Simulation summary

Fe<sub>3</sub>CrV<sub>2</sub>(PO<sub>4</sub>)<sub>6</sub> in #1
functional: r2SCAN+U
field gradient Vzz (Cr): 0.88 ×10²¹ V/m²
field gradient's asymmetry (Cr): 0.85
quadrupole coupling size (Cr): 3.18 MHz
highest NQR line (Cr): 1.77 MHz

Pd<sub>4</sub>Ag<sub>2</sub>Au<sub>5</sub> in #2
functional: r2SCAN
field gradient Vzz (Ag): 1.17 ×10²¹ V/m²
field gradient's asymmetry (Ag): 0.67

Zr<sub>3</sub>Ag<sub>2</sub>In<sub>4</sub> in #12
functional: r2SCAN
field gradient Vzz (Ag): 1.89 ×10²¹ V/m²
field gradient's asymmetry (Ag): 0.34

WCo<sub>10</sub>B<sub>3</sub> in #225
functional: r2SCAN
field gradient Vzz (W): 0.00 ×10²¹ V/m²
field gradient Vzz (B): 0.19 ×10²¹ V/m²
field gradient's asymmetry (B): 0.00
quadrupole coupling size (B): 0.184 MHz
highest NQR line (B): 0.092 MHz

Sc<sub>4</sub>RhPd<sub>2</sub>In in #166
functional: r2SCAN
field gradient Vzz (Rh): 5.10 ×10²¹ V/m²
field gradient's asymmetry (Rh): 0.00
field gradient Vzz (Pd): -0.12 ×10²¹ V/m²
field gradient's asymmetry (Pd): 0.00
quadrupole coupling size (Pd): 1.89 MHz
highest NQR line (Pd): 0.566 MHz

Cu<sub>2</sub>Al<sub>3</sub> in #164
functional: r2SCAN
field gradient Vzz (Cu): 0.41 ×10²¹ V/m²
field gradient's asymmetry (Cu): 0.00
quadrupole coupling size (Cu): 2.18 MHz
highest NQR line (Cu): 1.09 MHz

BaGaSbF in #129
functional: r2SCAN+rVV10
field gradient Vzz (F): -1.57 ×10²¹ V/m²
field gradient's asymmetry (F): 0.00

BiB<sub>2</sub>O<sub>4</sub>(OH) in #144
functional: r2SCAN
field gradient Vzz (Bi): -32.5 ×10²¹ V/m²
field gradient's asymmetry (Bi): 0.50
quadrupole coupling size (Bi): 331 MHz
highest NQR line (Bi): 54.1 MHz
field gradient Vzz (H): 3.65 ×10²¹ V/m²
field gradient's asymmetry (H): 0.09